First-principles data

Crystal, Space group, Method, Result
tetragonal HfOS, P4/nmm, MS0, cell volume V 79.70 Å³; number of atoms in the cell 6; volume per atom 13.28 Å³
cubic Li2CaSi, F-43m, SCAN, volume of the unit cell (Z = 4) 317.9 Å³